First-principles data

We ran DFT (LDA) on LaNi2P2 in I4/mmm (+1% biaxial strain in the (001) plane) and found that its density of states within about 0.2 eV of the Fermi level is 0.356 states/eV per atom, its energy relative to the unstrained cell is 2.298 meV/atom and its mean in-plane stress, positive in tension is 2.522 GPa.
When half-Heusler yttrium palladium bismuthide is calculated with r2SCAN+SOC (remark: The undoped crystal's own electrons and holes change the coefficient by 10 μV/K or more up to 10¹⁹ per cm³ at 300 K, up to 10²⁰ at 600 K and up to 10²⁰ at 900 K, and the second set's often at heavier doping and lower temperature too. Those values, of which some even have their sign reversed, hang on the gap, and on giving electrons and holes the same relaxation time. HSE06 gives these bands a gap of 0.12 eV), the undoped conductivity over relaxation time (300 K) is 1.0 ×10¹⁸ per Ω m s, the undoped conductivity over relaxation time (600 K) is 4.1 ×10¹⁸ per Ω m s and the undoped conductivity over relaxation time (900 K) is 8.5 ×10¹⁸ per Ω m s.
When YSc3Cu4 in P4/mmm is calculated with DFT (r2SCAN), the calculated band gap is 0.00 eV.
Experiment gives KI (Fm-3m) a formation enthalpy of -78.3 kcal/mol (NaCl type, 298 K). We ran rVV10 on rock-salt potassium iodide and found that its formation energy is -1.52 eV/atom.